## orthorhombic ZnSiN2 (space group Pna21), Zn vacancy
HSE results
remark: further charges may be stable
E(2-/-) - E_VBM: 1.58 eV
E_CBM - E(2-/-): 3.26 eV

## RaPuF6 (space group #166)
r²SCAN results
energy above the convex hull: 54 meV atom⁻¹
energy of cohesion: 5.15 eV per atom
density ρ: 4.28 g cm⁻³
formation energy per atom including spin-orbit coupling: -3.929 eV per atom

## ordered Cd0.8Zn0.2Se (space group #119)
Stillinger-Weber (force field) results
minimum optical phonon frequency ω_min at the Γ point (imaginary modes negative): 50.58 cm⁻¹

## Ca3Au2Zn (space group #123)
r²SCAN results
worst-axis ρ_0λ: 10.1 ×10⁻¹⁶ Ω m²

## Ta2NiAs (space group #38)
r²SCAN results
per-atom electron population of the occupied As(4p) states: 3.7
occupied As 4p band centre relative to E_F: -5.41 eV

## HfSn15Te16 (space group #166)
r2SCAN+rVV10 results
elastic shear modulus: 18 GPa
Young modulus: 49 GPa

## Ti4MnIr5 (space group P4/mmm)
r²SCAN results
mean imaginary part of the interband dielectric function from 800 to 2500 nm: 28

## RbCaScBr6 (space group #163)
r2SCAN+rVV10 results
modulus of the calcium nuclear quadrupole coupling e²Qq/h: 0.430 MHz
highest NQR transition frequency for Ca: 0.092 MHz
main component V_zz of the EFG tensor at Sc: -0.41 ×10²¹ V/m²
(V_xx − V_yy)/V_zz at the Sc site: 0.00
modulus of the scandium nuclear quadrupole coupling e²Qq/h: 2.19 MHz
highest NQR transition frequency for Sc: 0.468 MHz

## CsFeUSe3 (space group #63)
r2SCAN+rVV10 results
main component V_zz of the EFG tensor at Cs: -5.62 ×10²¹ V/m²
(V_xx − V_yy)/V_zz at the Cs site: 0.97
modulus of the cesium nuclear quadrupole coupling e²Qq/h: 0.466 MHz
highest NQR transition frequency for Cs: 0.090 MHz
main component V_zz of the EFG tensor at Fe: -1.74 ×10²¹ V/m²
(V_xx − V_yy)/V_zz at the Fe site: 0.73

## AgGaSnSe4 (space group #82), temperature: 600 K
r2SCAN+rVV10 results
third-order force as a percentage of the second-order force for classical thermal displacements: 28
Γ_4ph as a percentage of Γ_total for heat-carrying phonons: 32
coherences' conductivity κ_C as a percentage of total lattice thermal conductivity: 11

## Ba2HfTiRh2Sb4 (space group #21)
r²SCAN results
minimum optical phonon frequency ω_min at the Γ point (imaginary modes negative): 29.23 cm⁻¹

## rhombohedral Sr3V2O8(0001) on a monoclinic Ta2O5(100) substrate
r2SCAN+rVV10 with HSE06 band edges results
valence band offset (Sr3V2O8 relative to Ta2O5): 0.50 eV
conduction band offset (Sr3V2O8 relative to Ta2O5): 1.04 eV